Simulation summary

1. Sn₃Si₂ [I4₁/amd, no. 141]: MACE-MPA-0 (machine-learned potential) unit cell volume (20 atoms) 571.9 Å³